Task: estimate the r²SCAN result for Y₆CN₂ [C2/m, No. 12].
Answer: unit cell volume 393.3 Å³, number of atoms in the cell 18 and volume per atom 21.85 Å³

Task: estimate the r²SCAN result for Mo₂RuAl [Immm, No. 71].
Answer: unit cell volume 116.2 Å³ and number of atoms in the cell 8

Task: estimate the LDA result for face-centered cubic Mo.
Answer: unit cell volume 60.91 Å³, number of atoms in the cell 4 and volume per atom 15.23 Å³

Q: What does GGA-PBEsol give for SrCaY₄Ag₄Au₂ [Imm2, No. 44]?
A: The unit cell volume is 569.1 Å³ and the number of formula units Z is 2.

Task: estimate the rigid-ion Morse (force field) result for MgGeO₃ [C2/m, No. 12].
Answer: unit cell volume 214.1 Å³ and number of formula units Z 4

Q: What does GGA-PBEsol give for ordered Sc₀.₅In₀.₅N [P4/mmm, No. 123]?
A: The unit cell volume is 47.76 Å³, the number of atoms in the cell is 4 and the volume per atom is 11.94 Å³.

Task: estimate the r2SCAN+U result for WO₂ [P4₂/mnm, No. 136].
Answer: unit cell volume 70.08 Å³ and number of formula units Z 2

Task: estimate the CHGNet 0.3.0 (machine-learned potential) result for MgCdZn₄O₆ [Cm, No. 8].
Answer: unit cell volume (Z = 2) 313.6 Å³